rigid-ion Morse (force field) gives ZrGeO4 (P4/nbm) a unit-cell volume (12 atoms) of 124.6 Å³.

GGA-PBEsol predicts that mercury peroxide (Pa3̄, #205) has a unit cell volume of 165.2 Å³ and a number of atoms in the cell of 12.

GFN1-xTB (tight binding) predicts that Al1 In5 N6 (P31m, #157) has a unit cell volume (12 atoms) of 197.8 Å³.

r²SCAN gives cubic antiperovskite La₃AlN a unit cell volume of 132.8 Å³, a number of formula units Z of 1 and a volume per atom of 26.55 Å³.

r²SCAN predicts that Be1 Cs4 P2 (R3̄m, #166) has a unit cell volume (hexagonal axes) of 858.0 Å³, a number of atoms in the cell of 21 and a volume per atom of 40.86 Å³.

GGA-PBEsol predicts that PdSn4 (Ccce) has a cell volume of 471.1 Å³ and a number of formula units Z of 4.

GGA-PBEsol predicts that Hg3 S1 Te4 Zn2 (Cm, #8) has a unit cell volume of 593.8 Å³ and a number of formula units Z of 2.

MACE-MPA-0+D3(BJ) (machine-learned potential) gives Ba1 Cl1 F1 (P4/nmm, #129) a unit cell volume (Z = 2) of 141.7 Å³.

HSE predicts that Cd1 F4 Ni1 (Cmmm, #65) has a conventional cell volume of 159.8 Å³, a number of formula units Z of 2 and a volume per atom of 13.32 Å³.

Stillinger-Weber (force field) predicts that Zn5SSe2Te2 (R3m) has a cell volume (hexagonal axes, 30 atoms) of 737.4 Å³ and a volume per atom of 24.58 Å³.

GGA-PBE gives Mo1 Ru5 (P6̄m2, #187) a unit cell volume of 84.47 Å³ and a number of atoms in the cell of 6.

r²SCAN gives Bi1 Mn1 Pt1 (P4₂/mmc, #131) a volume of the unit cell of 133.6 Å³ and a number of atoms in the cell of 6.